Calculated properties

## SrPt6P2 in Pa-3
r²SCAN results
E_hull: 0.0 meV atom⁻¹
atomisation energy per atom: 5.49 eV per atom
DOS at E_F: 0.36 per eV per atom
unenhanced Sommerfeld coefficient γ: 7.65 mJ/(mol K²)
crystal density: 14.2 g/cc
energy of formation including the spin-orbit interaction: -0.708 eV per atom

## Ba2Pd(AsO4)2 in C2/m
r²SCAN results
vibrational entropy at 50 K: 35 J/(mol K)
vibrational entropy at 100 K: 103 J/(mol K)
vibrational entropy at 200 K: 220 J/(mol K)
vibrational entropy at 298 K: 311 J/(mol K)
vibrational entropy at 600 K: 503 J/(mol K)
vibrational entropy at 1000 K: 660 J/(mol K)

## Sr4LaCo5O15 in C2
r²SCAN+U results
E_hull: 46 meV atom⁻¹
DOS at E_F: 0.13 per eV per atom
unenhanced Sommerfeld coefficient γ: 7.8 mJ/(mol K²)
crystal density: 5.94 g/cc

## Na5Pr4Ge4O16F in I-4
r²SCAN, quasi-harmonic to first order, at constant pressure, with the electrons' part, if any results
r2SCAN-calculated heat capacity Cp at 300 K: 612 J/(mol K)

## Sr6YCr(BO3)6 in R-3
r²SCAN+U results
heat capacity C_v at 50 K: 93 J/(mol K)
heat capacity C_v at 100 K: 250 J/(mol K)
heat capacity C_v at 200 K: 435 J/(mol K)
heat capacity C_v at 298 K: 538 J/(mol K)
heat capacity C_v at 600 K: 691 J/(mol K)
heat capacity C_v at 1000 K: 752 J/(mol K)

## rock-salt rubidium iodide (RbI)
PET-OMAD-S (machine-learned potential) results
mean linear thermal expansivity at 300 K: 44.64 ×10⁻⁶ K⁻¹
mean Gruneisen parameter ⟨γ⟩ (300 K): 1.702
constant-pressure heat capacity (Cp) at 300 K: 52.96 J/(mol K)
entropy at 298.15 K: 120.54 J/(mol K)
observed: linear thermal expansion coefficient 43 10⁻⁶/K (NaCl type), Grüneisen parameter 1.51 (NaCl structure, 298 K, thermodynamic), heat capacity 53.18 J/(mol K) (298 K), standard entropy 118.4 J/(mol K) (B1, 298.15 K)

## Ca4Ag2Ga in R-3m
r²SCAN results
E_hull: 55 meV atom⁻¹
atomisation energy per atom: 2.71 eV per atom
DOS at E_F: 0.58 per eV per atom
unenhanced Sommerfeld coefficient γ: 9.52 mJ/(mol K²)
crystal density: 3.77 g/cc

## AuF4 in Fdd2
r²SCAN results
heat capacity C_v at 50 K: 30.0 J/(mol K)
heat capacity C_v at 100 K: 58.5 J/(mol K)
heat capacity C_v at 200 K: 89.5 J/(mol K)
heat capacity C_v at 298 K: 104.5 J/(mol K)
heat capacity C_v at 600 K: 118.5 J/(mol K)
heat capacity C_v at 1000 K: 122.5 J/(mol K)

## dipotassium dimolybdate (K2Mo2O7) in P-1
r²SCAN results
vibrational entropy at 50 K: 31 J/(mol K)
vibrational entropy at 100 K: 90 J/(mol K)
vibrational entropy at 200 K: 191 J/(mol K)
vibrational entropy at 298 K: 270 J/(mol K)
vibrational entropy at 600 K: 432 J/(mol K)
vibrational entropy at 1000 K: 564 J/(mol K)

## Nb5Te4 in I4/m
PBEsol+DMFT results
Sommerfeld parameter γ: 15.039 mJ/(mol K²)

## Dy3Cu4Si4 in Immm
r²SCAN results
E_hull: 6 meV atom⁻¹
DOS at E_F: 0.20 per eV per atom
unenhanced Sommerfeld coefficient γ: 5.2 mJ/(mol K²)
crystal density: 7.77 g/cc

## Mn3Pd12Ag in P4/mmm
r²SCAN results
E_hull: 8 meV atom⁻¹
atomisation energy per atom: 4.14 eV per atom
DOS at E_F: 0.87 per eV per atom
unenhanced Sommerfeld coefficient γ: 32.8 mJ/(mol K²)
crystal density: 10.71 g/cc

## Ca2TiSn2O8 in C2/m
r²SCAN results
heat capacity C_v at 50 K: 31 J/(mol K)
heat capacity C_v at 100 K: 94 J/(mol K)
heat capacity C_v at 200 K: 196 J/(mol K)
heat capacity C_v at 298 K: 250 J/(mol K)
heat capacity C_v at 600 K: 302 J/(mol K)
heat capacity C_v at 1000 K: 316 J/(mol K)

## Gd2OsIrP2O2 in P-4m2
r²SCAN results
E_hull: 0.0 meV atom⁻¹
atomisation energy per atom: 6.58 eV per atom
DOS at E_F: 0.14 per eV per atom
unenhanced Sommerfeld coefficient γ: 2.64 mJ/(mol K²)
crystal density: 10.26 g/cc
energy of formation including the spin-orbit interaction: -2.098 eV per atom

## HfZr2Ag in P4/mmm
r²SCAN results
E_hull: 14 meV atom⁻¹
atomisation energy per atom: 5.22 eV per atom
DOS at E_F: 0.70 per eV per atom
unenhanced Sommerfeld coefficient γ: 6.60 mJ/(mol K²)
crystal density: 9.10 g/cc
energy of formation including the spin-orbit interaction: -0.073 eV per atom

## Mg3Ta6O11 in P-3m1
r²SCAN, harmonic, at constant volume results
r2SCAN harmonic phonon heat capacity at 298 K: 384 J/(mol K)

## CoPtNi3Al3 in P4mm
PBEsol+DMFT results
Sommerfeld parameter γ: 11.960 mJ/(mol K²)

## Sc3TiCo16Au4 in P-43m
PBEsol+DMFT results
Sommerfeld parameter γ: 388.6 mJ/(mol K²)

## Y4Pd3Ag in Pmm2
r²SCAN results
E_hull: 6 meV atom⁻¹
atomisation energy per atom: 4.72 eV per atom
DOS at E_F: 0.65 per eV per atom
unenhanced Sommerfeld coefficient γ: 12.32 mJ/(mol K²)
crystal density: 7.10 g/cc

## Y6PtAs2S3 in C2/m
r²SCAN results
E_hull: 41 meV atom⁻¹
atomisation energy per atom: 5.70 eV per atom
DOS at E_F: 0.50 per eV per atom
unenhanced Sommerfeld coefficient γ: 14.2 mJ/(mol K²)
crystal density: 5.86 g/cc
energy of formation including the spin-orbit interaction: -1.944 eV per atom

## FeV2S6 in C2/m
PBEsol+DMFT results
Sommerfeld parameter γ: 9.351 mJ/(mol K²)

## Zn2GeF8 in C2/m
r²SCAN results
vibrational entropy at 50 K: 19 J/(mol K)
vibrational entropy at 100 K: 66 J/(mol K)
vibrational entropy at 200 K: 168 J/(mol K)
vibrational entropy at 298 K: 251 J/(mol K)
vibrational entropy at 600 K: 424 J/(mol K)
vibrational entropy at 1000 K: 559 J/(mol K)

## CuAu-I-type MnPd
r²SCAN results
heat capacity C_v at 50 K: 12.8 J/(mol K)
heat capacity C_v at 100 K: 32.2 J/(mol K)
heat capacity C_v at 200 K: 44.2 J/(mol K)
heat capacity C_v at 298 K: 47.2 J/(mol K)
heat capacity C_v at 600 K: 49.2 J/(mol K)
heat capacity C_v at 1000 K: 49.6 J/(mol K)

## Mg3Ga6Al in Immm
r²SCAN results
E_hull: 100 meV atom⁻¹
atomisation energy per atom: 2.61 eV per atom
DOS at E_F: 0.33 per eV per atom
unenhanced Sommerfeld coefficient γ: 7.7 mJ/(mol K²)
crystal density: 4.66 g/cc

## Ba7Ir(BO3)6 in R-3
r²SCAN results
heat capacity C_v at 50 K: 141 J/(mol K)
heat capacity C_v at 100 K: 294 J/(mol K)
heat capacity C_v at 200 K: 458 J/(mol K)
heat capacity C_v at 298 K: 554 J/(mol K)
heat capacity C_v at 600 K: 698 J/(mol K)
heat capacity C_v at 1000 K: 755 J/(mol K)

## Ca2AgAu in P21/m
r²SCAN results
E_hull: 0.0 meV atom⁻¹
atomisation energy per atom: 3.20 eV per atom
DOS at E_F: 0.62 per eV per atom
unenhanced Sommerfeld coefficient γ: 5.84 mJ/(mol K²)
crystal density: 6.18 g/cc
energy of formation including the spin-orbit interaction: -0.590 eV per atom

## GaGe2Sb in I-42d
r²SCAN, harmonic, at constant volume results
r2SCAN harmonic phonon heat capacity at 298 K: 94.0 J/(mol K)

## K4La3NpSe8 in R-3m
r²SCAN+rVV10 results
vibrational entropy at 50 K: 91 J/(mol K)
vibrational entropy at 100 K: 266 J/(mol K)
vibrational entropy at 200 K: 507 J/(mol K)
vibrational entropy at 298 K: 659 J/(mol K)
vibrational entropy at 600 K: 934 J/(mol K)
vibrational entropy at 1000 K: 1138 J/(mol K)

## Ba3Ta2MoO9 in P-3m1
r²SCAN+U results
vibrational entropy at 50 K: 27 J/(mol K)
vibrational entropy at 100 K: 98 J/(mol K)
vibrational entropy at 200 K: 237 J/(mol K)
vibrational entropy at 298 K: 350 J/(mol K)
vibrational entropy at 600 K: 584 J/(mol K)
vibrational entropy at 1000 K: 766 J/(mol K)

## Cs2HPO4·2H2O in P21/c
r²SCAN results
vibrational entropy at 50 K: 50 J/(mol K)
vibrational entropy at 100 K: 116 J/(mol K)
vibrational entropy at 200 K: 213 J/(mol K)
vibrational entropy at 298 K: 284 J/(mol K)
vibrational entropy at 600 K: 445 J/(mol K)
vibrational entropy at 1000 K: 588 J/(mol K)

## Ag4Al in P213
r²SCAN results
E_hull: 0.0 meV atom⁻¹
atomisation energy per atom: 3.08 eV per atom
DOS at E_F: 0.25 per eV per atom
unenhanced Sommerfeld coefficient γ: 2.95 mJ/(mol K²)
crystal density: 9.02 g/cc

## La6As2PCl3 in C2/m
r²SCAN+rVV10 results
E_hull: 1 meV atom⁻¹
atomisation energy per atom: 5.22 eV per atom
DOS at E_F: 0.55 per eV per atom
unenhanced Sommerfeld coefficient γ: 15.6 mJ/(mol K²)
crystal density: 5.71 g/cc